Calculated properties

RbLiCrCl6 (C2, #5) by HSE06 hybrid DFT → theoretical energy band gap 1.27 eV
Ni2Zr(CN2)N2 (C2/m, #12) by r²SCAN+rVV10 → theoretical energy band gap 0.79 eV
Y2CO (R-3m) by r2SCAN meta-GGA → theoretical energy band gap 0.00 eV
Na2NiPd2O6 (C2/m, #12) by HSE06 hybrid DFT → theoretical energy band gap 2.71 eV
Ti3Pd4P4 (Pm, #6) by r2SCAN meta-GGA → theoretical energy band gap 0.00 eV
Na2Cu3(SeO3)4·4H2O (P2_1/c, #14) by HSE06 hybrid DFT → theoretical energy band gap 4.09 eV
Li2YScPd2Sn2 (P-4m2, #115) by HSE06 hybrid DFT → theoretical energy band gap 0.38 eV
HgBeSe2 (I-42d, #122) by GW (G0W0@r²SCAN) → theoretical energy band gap 2.08 eV
Na2SrEuF8 (I-4m2) by HSE06 hybrid DFT → theoretical energy band gap 0.54 eV
LiTh2Si2 (P4/mbm, #127) by r2SCAN meta-GGA → theoretical energy band gap 0.00 eV
CaMnAu2 (Fm-3m, #225) by PBEsol+DMFT → theoretical energy band gap 0.00 eV
Be6SiO8 (P-42m, #111) by HSE06 hybrid DFT → theoretical energy band gap 8.52 eV
Pb3O4 (Pbam) by HSE06 hybrid DFT → theoretical energy band gap 1.85 eV [experiment: Pb3O4 (P42/mbc): band gap 2.1 eV (diffuse reflectance spectroscopy)]
Fe3Ir2PdNi6 (Pmm2), +1.2% biaxial strain in the (001) plane by HSE06 hybrid DFT → theoretical energy band gap 0.00 eV
ScPb2TaO6 (P4/mbm, #127), -1% uniaxial strain along [100] by r2SCAN meta-GGA → theoretical energy band gap 2.18 eV
MgTaNi2 (P4/mmm) by mBEEF → theoretical energy band gap 0.00 eV
LaEuTe2 (R-3m) by r²SCAN+rVV10 → theoretical energy band gap 0.00 eV
Ba2Au2Sn (Immm, #71) by HSEsol → theoretical energy band gap 0.00 eV
KGe (I4_1/acd, #142) by r2SCAN meta-GGA → theoretical energy band gap 1.31 eV
Sc3Sb2Se (Immm) by r2SCAN meta-GGA → theoretical energy band gap 0.00 eV
Rb12Th6Se19 (P1) by HSE06 hybrid DFT → theoretical energy band gap 2.93 eV
Cs6AgAuO2 (P-6m2, #187) by DD-r²SCANH → theoretical energy band gap 3.06 eV
RaCr(AsO4)2 (C2/m) by r²SCAN+U → theoretical energy band gap 0.75 eV
RaRh4O8 (R-3m, #166) by r2SCAN meta-GGA → theoretical energy band gap 0.00 eV